Calculated properties

- MgHfZrIn3 in I4/mmm: r2SCAN crystallographic density Dx 8.075 g/cm^3, nearest-neighbor distance averaged over all atoms 3.123 Å, cell length a 4.440 Å, cell parameter along the c axis 26.64 Å, Hf–neighbour distance averaged over the 12 closest atoms 3.134 Å, Zr–neighbour distance averaged over the 12 closest atoms 3.134 Å
- CsBe2(BO3)F2 in R32, negative charge carriers (e⁻): HSE06+SOC Seebeck coefficient at 600 K and a carrier concentration of 1e+18 cm⁻³ -496 μV K⁻¹, Seebeck coefficient at 600 K and a carrier concentration of 1e+19 cm⁻³ -300 μV K⁻¹, Seebeck coefficient at 600 K and a carrier concentration of 1e+20 cm⁻³ -126 μV K⁻¹
- ZrNbBi in I4/mmm: r2SCAN (remark: metallic, and in good metals electrons carry most of the heat) bulk modulus divided by modulus of rigidity 3.70, vl 3.95 km s⁻¹, transverse speed of sound 1.76 km s⁻¹, Debye-averaged speed of sound 1.99 km s⁻¹, T_Debye 210 K, κ_min 0.52 W/(m K)
- Y8CSe4S3 in R-3m: r2SCAN wavelength at the reflectance minimum 400 nm, reflectance at the dip minimum 14 %
- LaGaSe2 in Pm: r²SCAN+rVV10 hull distance 28 meV/atom, energy of cohesion 4.78 eV/atom, crystallographic density Dx 6.19 g/cm^3
- PbOsF6 in R-3: HSE06 maximum site-projected spin moment 1.692 μB
- BiP3O9 in P21/c: r2SCAN dE_g/dP 44.4 meV/GPa, calculated volumetric deformation potential of the energy gap -2.69 eV, calculated direct band gap deformation potential ∂Eg,dir/∂ln V -3.16 eV, B 60.5 GPa
- W in Pm-3n, -0.5% strain applied along the [110] axis: GFN1-xTB (tight binding) (remark: without LO-TO splitting) highest Γ-point phonon frequency 378 cm⁻¹
- Sr3IrO6 (01-12) surface in R-3, Sr termination above 2 O, Sr and 2 O: r2SCAN sphere-integrated magnetisation of the outermost iridium atoms 1.10 μB
- Ti5Al2C3 in R-3m, iridium dissolved at low concentration: r2SCAN (remark: it replaces Al) solution energy E_sol at solute saturation 1.68 eV, solute misfit volume -4.0 Å³ per solute atom
- La2CuSnS5 in Cmc21: r2SCAN average volume per atom 22.0 Å³ per atom
- Co2Si on a F-terminated diamond (001) substrate: r2SCAN interface energy -2.15 J m⁻²
- Sr2NiGe3 in Fmmm: r2SCAN plasma frequency 3.15 eV, r.m.s. Fermi speed 4.65 ×10⁵ m/s, λ × ρ0 24.4 ×10⁻¹⁶ Ω m², smallest intraband plasma frequency 1.89 eV, maximum plasma energy ħω_p 3.80 eV, ρλ product along the best axis 17.5 ×10⁻¹⁶ Ω m²
- Mg2HgZnTe4 in P3m1: PET-OMat-S (machine-learned potential) wavenumber of the lowest-lying optical phonon at the Brillouin zone centre (negative if imaginary) 21.93 cm⁻¹, lattice thermal conductivity (κxx + κyy + κzz)/3 at 300 K 2.243 W/(m K), basal-plane (⊥ c) lattice thermal conductivity at T = 300 K 2.628 W/(m K), lattice thermal conductivity κL along c at 300 K 1.473 W/(m K), isotropic average of the lattice thermal conductivity tensor at 300 K in the absence of isotopic disorder 2.282 W/(m K)
- Fr3Lu(PO4)2 in P-3m1, N substituting for O, most favourable growth environment for this defect, position 6i, (x, y, z) = (0.19, 0.81, 0.64): r²SCAN with HSE06 band edges formation energy E_f of the defect with charge 0 for a Fermi level at the top of the valence band 2.12 eV, formation energy E_f of the defect with charge -1 for a Fermi level at the top of the valence band 4.89 eV
- CoInCrS3 in P21/m: r2SCAN ⟨ωph⟩ 197 cm⁻¹, ΘD from the first moment of the phonon DOS 379 K, widest phononic band gap 13 cm⁻¹, energy of zero-point lattice vibrations 36.7 meV/atom, cv at 298 K 0.424 J/g·K
- Y6TaO12 in R-3: r2SCAN S11 + S12 at 0 K 3.22 1/TPa, S13 at 0 K -1.12 1/TPa, S33 at 0 K 4.41 1/TPa
- Ba8CaAu4 in C2/m: r2SCAN magnetic moment per atom 0.06 μ_B/atom
- C16H12K2O6 in P21/c, C vacancy, site 4e at 0.47 0.07 0.02, in equilibrium with the phases into which the crystal would decompose: r²SCAN+rVV10 with HSE06 band edges (remark: Its formation energy is below zero at every Fermi level, so either the crystal takes up this defect in bulk, or a competing phase that would limit it isn't listed) ΔHf (EF = E_VBM + Eg/2) -0.19 eV
- Ta2V3Mo in R-3m: r2SCAN interband part of Im ε(ω) at a photon energy of 0.5 eV 48, interband part of Im ε(ω) at a photon energy of 0.75 eV 37, interband part of Im ε(ω) at a photon energy of 1 eV 36, interband part of Im ε(ω) at a photon energy of 1.25 eV 37, interband part of Im ε(ω) at a photon energy of 1.5 eV 42, interband part of Im ε(ω) at a photon energy of 2 eV 38
- Re4S4Te3Se in R3m: rMS-RPBEl (remark: doubtful: the gap is so narrow that the bands may be crossed or inverted) calculated direct band gap 0.635 eV
- Mo4SSe2Te5 in P3m1, neutral interstitial F, 36-site supercell: rVV10 (remark: doubtful) net spin magnetization integrated over the cell 0.342 μB, maximum site-projected spin moment 0.073 μB
- MgAl4V3O4(BO3)4 in Pm: r²SCAN+U calculated Eg (direct) 2.59 eV
- CuZnAl in P21/m: r2SCAN formation energy -0.10 eV/atom